Calculated properties

r2SCAN+U+rVV10 gives monoclinic Ag3Co3MnO8 in P2/m a sliding barrier ΔE_slide of 2.11 meV/Å^2.
r2SCAN+rVV10 predicts that monoclinic CrCuP2S6 in C2 has a sliding barrier ΔE_slide of 1.30 meV/Å^2 and an interlayer sliding barrier (at the harder gap if there are two) of 1.30 meV/Å^2.
r2SCAN+rVV10 predicts that monoclinic H6Si2C2O3 in C2 has a sliding barrier ΔE_slide of 3.20 meV/Å^2 and an interlayer sliding barrier (at the harder gap if there are two) of 3.20 meV/Å^2.
r2SCAN+rVV10 predicts that trigonal CSSeTa2 in P3m1 has a sliding barrier ΔE_slide of 2.23 meV/Å^2 and an interlayer sliding barrier (at the harder gap if there are two) of 2.23 meV/Å^2.
r2SCAN+rVV10 gives K8HO3 in R-3m a sliding barrier ΔE_slide of 0.05 meV/Å^2 and an interlayer sliding barrier (at the harder gap if there are two) of 0.05 meV/Å^2.